When In2Al2SSe3 in Pm, no. 6 is calculated with r2SCAN+D3(BJ), the hole eff. mass (directional harmonic avg.) is 0.421 m0, the G_VRH is 16.99 GPa, the polycrystalline Young's modulus (Hill) is 42.53 GPa and the polycrystalline Poisson's ratio ν (Hill average) is 0.251.
We ran WC on LiLa2AuO2TeS in Pmm2 (1 + 1 superlattice) and found that its hole eff. mass (directional harmonic avg.) is 0.395 m0.
We ran rev-vdW-DF2 on C6H2Br2N2O in P212121, no. 19 (at 4 GPa) (remark: doubtful) and found that its hole eff. mass (directional harmonic avg.) is 5.292 m0.
We ran HLE16 on Ge2ZnO3 in P21/m, no. 11 (on the lattice of Sn2ZnO3) and found that its hole eff. mass (directional harmonic avg.) is 3.702 m0.
We ran rVV10 on C4H9NO2Se in P-1, no. 2 (+1% uniaxial strain along [010], other dimensions held) (remark: doubtful) and found that its hole eff. mass (directional harmonic avg.) is 2.453 m0.
When Cs2PtBi2 intermetallic in Cmcm, no. 63 (on the lattice of Cs2PtSb2) is calculated with TASK (remark: doubtful), the hole eff. mass (directional harmonic avg.) is 1.575 m0.
We ran GGA-PBEsol on AuAlSnS4 in I-4 and found that its hole eff. mass (directional harmonic avg.) is 0.389 m0, its G_VRH is 14.90 GPa, its polycrystalline Young's modulus (Hill) is 39.42 GPa, its elastic modulus C11 is 51.13 GPa and its elastic modulus C12 is 23.87 GPa.
When Fr2KYCl6 (francium potassium yttrium chloride) in Fm-3m, no. 225 is calculated with LDA+SOC (remark: doubtful), the hole eff. mass (directional harmonic avg.) is 2.182 m0.
When InSbO3 in Pna21 is calculated with r²SCAN, the hole eff. mass (directional harmonic avg.) is 1.454 m0 and the maximum zone-centre phonon frequency ω_max of the modelled cell is 705.3 cm^-1.
We ran SCAN+rVV10 on Sr2PtH4 (strontium platinum hydride) in I4/mmm, no. 139 and found that its hole eff. mass (directional harmonic avg.) is 0.460 m0.
When LaAlB2O6 in R-3, no. 148 is calculated with r²SCAN, the hole eff. mass (directional harmonic avg.) is 2.495 m0.
We ran r²SCAN on Mg2CuGaSe4 in I-4 (at 6 GPa) and found that its hole eff. mass (directional harmonic avg.) is 0.595 m0.